## Sn2Ge2SeTe3 (Cm, No. 8)
DFT-r2SCAN results
conventional cell volume: 470.9 Å³
number of formula units Z: 2
volume per atom: 29.43 Å³

## SrAl2TiO6 (P4/mmm, No. 123)
r2SCAN+rVV10 results
conventional cell volume: 97.35 Å³
number of formula units Z: 1

## B2S2O9 (C2, No. 5)
HSE06+D3(BJ) results
conventional cell volume: 278.3 Å³
number of atoms in the cell: 26
volume per atom: 10.70 Å³

## CuAu-I ordered InGaAs2 (P-4m2)
PBE+D3(BJ) results
conventional cell volume: 102.6 Å³
number of atoms in the cell: 4
volume per atom: 25.66 Å³

## CsSnSbBr6 (P312, No. 149)
DFT-HSE06 results
conventional cell volume (Z = 1): 398.4 Å³

## CdI2-type TiCl2
DFT-r2SCAN results
conventional cell volume (3 atoms): 69.39 Å³

## Ca6YIr2 (C2/c)
DFT-PBE results
conventional cell volume (36 atoms): 1117 Å³

## FeI2 (P-3m1, No. 164)
BEEF-vdW results
conventional cell volume (3 atoms): 105.6 Å³

## FeCoPdNi (P2/m, No. 10)
EAM (force field) results
conventional cell volume (4 atoms): 49.00 Å³

## Ag5Au4Zn (P-1, No. 2)
DFT-r2SCAN results
conventional cell volume (Z = 1): 170.4 Å³
volume per atom: 17.04 Å³

## CsGa3Th3Te3 (P-31m, No. 162)
r2SCAN+rVV10 results
conventional cell volume: 1336 Å³
number of formula units Z: 4
volume per atom: 33.40 Å³

## AlP2N3 (P-6m2, No. 187)
PBE+D3(BJ) results
conventional cell volume (Z = 2): 139.8 Å³

## LiIrS2 (P3m1, No. 156)
PET-OMat-S (machine-learned potential) results
conventional cell volume (Z = 1): 69.62 Å³

## Cs2AcSe2 (R-3m, No. 166)
r2SCAN+rVV10 results
conventional cell volume (hexagonal axes, Z = 3): 729.9 Å³
volume per atom: 48.66 Å³

## TiMoC (P31m)
PET-OMat-S (machine-learned potential) results
conventional cell volume: 113.7 Å³
number of atoms in the cell: 9
volume per atom: 12.63 Å³

## Ba6SrO7 (R-3, No. 148)
DFT-r2SCAN results
conventional cell volume (hexagonal axes, 42 atoms): 869.4 Å³